## Ag2Se (P212121)
r2SCAN + spin-orbit coupling results
remark: The undoped crystal's own electrons and holes change the coefficient by 10 μV/K or more up to 10²⁰ per cm³ at 300 K, up to 10²⁰ at 600 K and up to 10²¹ at 900 K, and the second set's often at heavier doping and lower temperature too. Those values, of which some even have their sign reversed, hang on the overlap, and on giving electrons and holes the same relaxation time. r2SCAN can close a real gap. HSE06 gives these bands no gap
intrinsic Seebeck coefficient along the a axis at 300 K: 52 μV/K
intrinsic Seebeck coefficient along the a axis at 600 K: 25 μV/K
intrinsic Seebeck coefficient along the a axis at 900 K: 1 μV/K
Seebeck coefficient along b at zero doping and T = 300 K: -67 μV/K
Seebeck coefficient along b at zero doping and T = 600 K: -52 μV/K
Seebeck coefficient along b at zero doping and T = 900 K: -40 μV/K

## MoAl$_5$ (#182)
HSE06 + spin-orbit coupling results
intrinsic thermopower at 300 K: 3 μV/K
intrinsic thermopower at 900 K: 5 μV/K

## ordered In$_{0.5}$Ga$_{2.5}$As$_2$ (#160)
HSE06 + spin-orbit coupling results
intrinsic Seebeck coefficient along the a axis at 300 K: -2 μV/K
intrinsic Seebeck coefficient along the a axis at 600 K: -3 μV/K
Seebeck coefficient S$_c$ of the undoped material at 300 K: 92 μV/K
Seebeck coefficient S$_c$ of the undoped material at 600 K: 130 μV/K
Seebeck coefficient S$_c$ of the undoped material at 900 K: 151 μV/K

## ordered Cd$_{0.5}$Zn$_{0.5}$Se (#31)
r2SCAN + spin-orbit coupling results
intrinsic Seebeck coefficient along the a axis at 900 K: -455 μV/K
Seebeck coefficient along b at zero doping and T = 900 K: -632 μV/K
Seebeck coefficient S$_c$ of the undoped material at 900 K: -631 μV/K

## As2SeS2 (P21/c)
r2SCAN + spin-orbit coupling results
remark: The undoped crystal's own electrons and holes change the coefficient by 10 μV/K or more up to 10¹⁸ per cm³ at 900 K, and the second set's often at heavier doping and lower temperature too. Those values hang on the gap, and on giving electrons and holes the same relaxation time. r2SCAN usually makes a gap too narrow. HSE06 gives these bands a gap of 1.80 eV
intrinsic thermopower at 600 K: -320 μV/K
intrinsic thermopower at 900 K: -291 μV/K

## Ag$_2$SiTe$_3$ (#36)
r2SCAN + spin-orbit coupling results
remark: The undoped crystal's own electrons and holes change the coefficient by 10 μV/K or more up to 10¹⁹ per cm³ at 900 K, and the second set's often at heavier doping and lower temperature too. Those values hang on the gap, and on giving electrons and holes the same relaxation time. r2SCAN usually makes a gap too narrow. HSE06 gives these bands a gap of 1.12 eV
intrinsic Seebeck coefficient along the a axis at 600 K: -222 μV/K
intrinsic Seebeck coefficient along the a axis at 900 K: -94 μV/K
Seebeck coefficient along b at zero doping and T = 600 K: 8 μV/K
Seebeck coefficient along b at zero doping and T = 900 K: 93 μV/K
Seebeck coefficient S$_c$ of the undoped material at 600 K: 36 μV/K
Seebeck coefficient S$_c$ of the undoped material at 900 K: 68 μV/K

## ordered In$_{0.25}$Ga$_{0.75}$N (#8)
r2SCAN + spin-orbit coupling results
undoped thermopower at 900 K with ∇T along the direction of best electrical conduction: -540 μV/K
Seebeck coefficient α without doping (second most conductive axis, T = 900 K): -701 μV/K
Seebeck coeff. (intrinsic, 3rd most conductive direction, 900 K): -640 μV/K

## K2PtC2 (P-3m1)
HSE06 + spin-orbit coupling results
intrinsic thermopower at 900 K: -94 μV/K